DFT results

Formula  Symmetry  Method  Result
AgBSe2  I-42d, No. 122  r²SCAN+rVV10  unit-cell volume 301.4 Å³; number of atoms in the cell 16; volume per atom 18.84 Å³
Heusler Mn2VAl  -  r²SCAN+D4  volume of the unit cell 219.5 Å³; number of formula units Z 4
GaAl3Sb4  Pmm2, No. 25  r²SCAN+SOC  cell volume 234.5 Å³; number of formula units Z 1; volume per atom 29.31 Å³
Mg3HgO4  Cmmm, No. 65  SevenNet-0 (machine-learned potential)  unit cell volume 179.2 Å³; number of atoms in the cell 16
ScHfPd6  P4/mmm  DFT-r2SCAN  cell volume (Z = 1) 125.8 Å³; volume per atom 15.72 Å³
BaSrPBr  R3m, No. 160  DFT-PBEsol  volume of the unit cell (hexagonal axes, 12 atoms) 399.3 Å³
Zn2SbN3  Cc  r²SCAN+rVV10  unit cell volume (Z = 4) 306.7 Å³
SrPb2Zr3F18  Immm  DFT-PBEsol  cell volume 1052 Å³; number of atoms in the cell 48; volume per atom 21.91 Å³
In3B2As4Sb  R3m, No. 160  DFT-PBEsol  unit-cell volume (hexagonal axes, 30 atoms) 693.9 Å³
Hf5TaFe4  P4/mmm  DFT-r2SCAN  unit cell volume (Z = 1) 163.9 Å³
Ta2Nb2AsP7  P1, No. 1  PET-OMat-S (machine-learned potential)  unit cell volume 198.1 Å³; number of formula units Z 1
Li2ZnGeTe4  I-42m, No. 121  DFT-r2SCAN  unit cell volume (16 atoms) 472.3 Å³; volume per atom 29.52 Å³
Rb3PdC2F  P4/mmm, No. 123  r²SCAN+rVV10  cell volume V 180.1 Å³; number of formula units Z 1
In2GaSe2S  Cm, No. 8  PBE+D3(BJ)  volume of the unit cell 638.2 Å³; number of formula units Z 4
LiGe3SbTe5  R3m, No. 160  DFT-HSE06  conventional cell volume (hexagonal axes, 30 atoms) 828.0 Å³
Ag2MgGeS4  I-4, No. 82  PBE+D3(BJ)  conventional cell volume (Z = 2) 355.9 Å³